Computed values

Q: What does DFT (r2SCAN) give for HfFeB4 (Cmmm)?
A: The energy above hull is 15 meV/atom, the cohesive energy is 6.57 eV/atom, the states at Fermi level is 0.22 per eV per atom, the unenhanced Sommerfeld coefficient is 3.12 mJ/(mol K²), the density is 8.92 g/cm³ and the formation energy with spin-orbit coupling is -0.606 eV/atom.

Task: estimate the DFT (r2SCAN) result for Sc₃Ru₂RhSn₃ (#189).
Answer: energy above hull 74 meV/atom, cohesive energy 5.10 eV/atom, states at Fermi level 0.80 per eV per atom, unenhanced Sommerfeld coefficient 17.01 mJ/(mol K²), density 7.89 g/cm³ and formation energy with spin-orbit coupling -0.664 eV/atom

Task: estimate the DFT (r2SCAN) result for CaAg2Sn (Pmmn).
Answer: energy above hull 74 meV/atom, cohesive energy 3.12 eV/atom, states at Fermi level 0.22 per eV per atom, unenhanced Sommerfeld coefficient 2.12 mJ/(mol K²), density 6.85 g/cm³ and formation energy with spin-orbit coupling -0.350 eV/atom

Q: What does DFT (r2SCAN) give for Cu₁₂Au₃Ga (#123)?
A: The energy above hull is 6 meV/atom, the cohesive energy is 3.79 eV/atom, the states at Fermi level is 0.29 per eV per atom, the unenhanced Sommerfeld coefficient is 11.0 mJ/(mol K²), the density is 11.52 g/cm³ and the formation energy with spin-orbit coupling is -0.060 eV/atom.

Task: estimate the DFT (r2SCAN) result for NbCu₃ (#59).
Answer: energy above hull 94 meV/atom, cohesive energy 4.45 eV/atom, states at Fermi level 0.29 per eV per atom, unenhanced Sommerfeld coefficient 2.76 mJ/(mol K²) and density 8.98 g/cm³

Task: estimate the DFT (r2SCAN) result for Ca₆Cu₁₆N (#229).
Answer: energy above hull 7 meV/atom, cohesive energy 3.67 eV/atom, states at Fermi level 0.27 per eV per atom, unenhanced Sommerfeld coefficient 14.5 mJ/(mol K²) and density 5.91 g/cm³

Q: What does DFT (r2SCAN) give for Ba2CaIr4Ge4 (Cmcm)?
A: The energy above hull is 0.0 meV/atom, the cohesive energy is 5.29 eV/atom, the states at Fermi level is 0.46 per eV per atom, the unenhanced Sommerfeld coefficient is 11.8 mJ/(mol K²), the density is 9.57 g/cm³ and the formation energy with spin-orbit coupling is -0.711 eV/atom.

Q: What does DFT (r2SCAN) give for Fe2CoNi9 (P4/mmm)?
A: The energy above hull is 11 meV/atom, the cohesive energy is 4.74 eV/atom, the states at Fermi level is 0.68 per eV per atom, the unenhanced Sommerfeld coefficient is 19.2 mJ/(mol K²) and the density is 8.97 g/cm³.

Q: What does DFT (r2SCAN) give for Cr₃FeRh₁₂ (#123)?
A: The energy above hull is 7 meV/atom, the cohesive energy is 5.16 eV/atom, the states at Fermi level is 0.91 per eV per atom, the unenhanced Sommerfeld coefficient is 34.2 mJ/(mol K²) and the density is 11.09 g/cm³.

Q: What does DFT (r2SCAN) give for Tl₂Ba₂AgO₆ (#12)?
A: The energy above hull is 55 meV/atom, the cohesive energy is 4.01 eV/atom, the states at Fermi level is 0.13 per eV per atom, the unenhanced Sommerfeld coefficient is 3.4 mJ/(mol K²), the density is 7.69 g/cm³ and the formation energy with spin-orbit coupling is -1.443 eV/atom.

Q: What does DFT (r2SCAN) give for NbMnB (#51)?
A: The energy above hull is 76 meV/atom, the cohesive energy is 5.77 eV/atom, the states at Fermi level is 0.53 per eV per atom, the unenhanced Sommerfeld coefficient is 3.78 mJ/(mol K²) and the density is 7.65 g/cm³.

Q: What does DFT (r2SCAN) give for La₅Y₂In₄ (#10)?
A: The energy above hull is 94 meV/atom, the cohesive energy is 3.85 eV/atom, the states at Fermi level is 0.82 per eV per atom, the unenhanced Sommerfeld coefficient is 21.3 mJ/(mol K²) and the density is 6.52 g/cm³.

Task: estimate the DFT (r2SCAN) result for Ca2MgTaO6 (P21/c).
Answer: energy above hull 105 meV/atom, cohesive energy 6.09 eV/atom, states at Fermi level 0.59 per eV per atom, unenhanced Sommerfeld coefficient 13.9 mJ/(mol K²), density 5.30 g/cm³ and formation energy with spin-orbit coupling -2.997 eV/atom

Task: estimate the r²SCAN+U result for Mn₁₂O₇F₁₇ (#1).
Answer: energy above hull 54 meV/atom, states at Fermi level 0.14 per eV per atom, unenhanced Sommerfeld coefficient 12.2 mJ/(mol K²) and density 4.32 g/cm³

Task: estimate the DFT (r2SCAN) result for Ag₁₃In₂ (#2).
Answer: energy above hull 8 meV/atom, cohesive energy 2.83 eV/atom, states at Fermi level 0.27 per eV per atom, unenhanced Sommerfeld coefficient 9.4 mJ/(mol K²) and density 10.11 g/cm³

Q: What does DFT (r2SCAN) give for CrPd₆Bi (#123)?
A: The energy above hull is 13 meV/atom, the cohesive energy is 3.98 eV/atom, the states at Fermi level is 0.77 per eV per atom, the unenhanced Sommerfeld coefficient is 14.56 mJ/(mol K²), the density is 11.69 g/cm³ and the formation energy with spin-orbit coupling is -0.159 eV/atom.

Task: estimate the DFT (r2SCAN) result for Ca₅GeSi₂ (#140).
Answer: energy above hull 0.0 meV/atom, cohesive energy 3.59 eV/atom, states at Fermi level 0.23 per eV per atom, unenhanced Sommerfeld coefficient 4.32 mJ/(mol K²) and density 2.52 g/cm³

Q: What does DFT (r2SCAN) give for Ti₂Fe₂IrPtGa₂ (#115)?
A: The energy above hull is 56 meV/atom, the cohesive energy is 5.26 eV/atom, the states at Fermi level is 0.27 per eV per atom, the unenhanced Sommerfeld coefficient is 5.12 mJ/(mol K²), the density is 11.11 g/cm³ and the formation energy with spin-orbit coupling is -0.603 eV/atom.

Q: What does DFT (r2SCAN) give for Ti₅VSb₂ (#115)?
A: The energy above hull is 26 meV/atom, the cohesive energy is 4.55 eV/atom, the states at Fermi level is 1.06 per eV per atom, the unenhanced Sommerfeld coefficient is 20.00 mJ/(mol K²), the density is 6.40 g/cm³ and the formation energy with spin-orbit coupling is -0.400 eV/atom.

Q: What does DFT (r2SCAN) give for C40 TiSi2 (P6222)?
A: The energy above hull is 38 meV/atom, the cohesive energy is 5.18 eV/atom, the states at Fermi level is 0.39 per eV per atom, the unenhanced Sommerfeld coefficient is 2.76 mJ/(mol K²) and the density is 4.12 g/cm³.
When TiSi2 (Fddd) is measured, the density is 4.1 g/cm³. When TiSi2 (face-centred orthorhombic, Fddd) is measured, the Sommerfeld coefficient is 3.36 mJ/(mol K²) (single crystal, low-temperature heat capacity).

Q: What does DFT (r2SCAN) give for LaYZn₂Ga₂ (#156)?
A: The energy above hull is 0.0 meV/atom, the cohesive energy is 3.43 eV/atom, the states at Fermi level is 0.15 per eV per atom, the unenhanced Sommerfeld coefficient is 2.10 mJ/(mol K²) and the density is 6.39 g/cm³.

Q: What does DFT (r2SCAN) give for RhPtGe₂ (#31)?
A: The energy above hull is 0.0 meV/atom, the cohesive energy is 5.29 eV/atom, the states at Fermi level is 0.14 per eV per atom, the unenhanced Sommerfeld coefficient is 1.32 mJ/(mol K²), the density is 11.7 g/cm³ and the formation energy with spin-orbit coupling is -0.552 eV/atom.

Q: What does DFT (r2SCAN) give for Ru₂Pt₃ (#166)?
A: The energy above hull is 18 meV/atom, the cohesive energy is 5.94 eV/atom, the states at Fermi level is 1.01 per eV per atom, the unenhanced Sommerfeld coefficient is 11.85 mJ/(mol K²), the density is 17.9 g/cm³ and the formation energy with spin-orbit coupling is -0.004 eV/atom.

Q: What does DFT (r2SCAN) give for Ta₂VSn (#40)?
A: The energy above hull is 47 meV/atom, the cohesive energy is 6.03 eV/atom, the states at Fermi level is 0.93 per eV per atom, the unenhanced Sommerfeld coefficient is 8.80 mJ/(mol K²), the density is 12.54 g/cm³ and the formation energy with spin-orbit coupling is -0.076 eV/atom.

Task: estimate the DFT (r2SCAN) result for V₁₂PdGa₃ (#47).
Answer: energy above hull 22 meV/atom, cohesive energy 4.52 eV/atom, states at Fermi level 1.05 per eV per atom, unenhanced Sommerfeld coefficient 39.4 mJ/(mol K²) and density 7.03 g/cm³

Q: What does DFT (r2SCAN) give for Ca₂Pt₇GaAs₃ (#119)?
A: The energy above hull is 31 meV/atom, the cohesive energy is 5.03 eV/atom, the states at Fermi level is 0.33 per eV per atom, the unenhanced Sommerfeld coefficient is 10.0 mJ/(mol K²), the density is 12.36 g/cm³ and the formation energy with spin-orbit coupling is -0.741 eV/atom.

Q: What does DFT (r2SCAN) give for MgPtCuIn (#216)?
A: The energy above hull is 63 meV/atom, the cohesive energy is 3.88 eV/atom, the states at Fermi level is 0.28 per eV per atom, the unenhanced Sommerfeld coefficient is 2.60 mJ/(mol K²), the density is 10.18 g/cm³ and the formation energy with spin-orbit coupling is -0.439 eV/atom.

Task: estimate the DFT (r2SCAN) result for NiRu₂Ir₃ (#11).
Answer: energy above hull 45 meV/atom, cohesive energy 6.43 eV/atom, states at Fermi level 0.87 per eV per atom, unenhanced Sommerfeld coefficient 12.30 mJ/(mol K²), density 17.26 g/cm³ and formation energy with spin-orbit coupling -0.006 eV/atom

Task: estimate the DFT (r2SCAN) result for SrAu9Al3 (C2/m).
Answer: energy above hull 7 meV/atom, cohesive energy 3.76 eV/atom, states at Fermi level 0.30 per eV per atom, unenhanced Sommerfeld coefficient 9.1 mJ/(mol K²), density 13.54 g/cm³ and formation energy with spin-orbit coupling -0.435 eV/atom

Task: estimate the DFT (r2SCAN) result for L21 Ru₂FeSn.
Answer: energy above hull 0.0 meV/atom, cohesive energy 5.23 eV/atom, states at Fermi level 0.47 per eV per atom, unenhanced Sommerfeld coefficient 4.44 mJ/(mol K²), density 10.58 g/cm³ and formation energy with spin-orbit coupling -0.101 eV/atom

Q: What does DFT (r2SCAN) give for PdPt3Zn4 (I4/mmm)?
A: The energy above hull is 1 meV/atom, the cohesive energy is 4.01 eV/atom, the states at Fermi level is 0.19 per eV per atom, the unenhanced Sommerfeld coefficient is 3.60 mJ/(mol K²), the density is 14.05 g/cm³ and the formation energy with spin-orbit coupling is -0.605 eV/atom.

Q: What does DFT (r2SCAN) give for MgIr₈ (#139)?
A: The energy above hull is 98 meV/atom, the cohesive energy is 6.56 eV/atom, the states at Fermi level is 0.81 per eV per atom, the unenhanced Sommerfeld coefficient is 17.10 mJ/(mol K²), the density is 20.05 g/cm³ and the formation energy with spin-orbit coupling is -0.053 eV/atom.